| Crystal | Symmetry | Theory | Result |
|---|---|---|---|
| YSn3 | Amm2 | DFT-r2SCAN | volume of the unit cell (16 atoms) 432.6 Å³ |
| Mg2Ru4IrSi3 | R-3m | DFT-r2SCAN | conventional cell volume (hexagonal axes, 30 atoms) 394.8 Å³; volume per atom 13.16 Å³ |